crystal, space group, case, theory, defect emission linewidth (FWHM) at T = 300 K [eV], Huang-Rhys factor of the defect
Te2SeO7, Pmn21, Co on Te's site, "the study of a defect (r2SCAN+rVV10, along one configuration coordinate)", 0.55, 16.1
Ag2CdSiS4, I-42m, Cr on Ag's site, "the study of a defect (r2SCAN, along one configuration coordinate)", 0.28, 6.0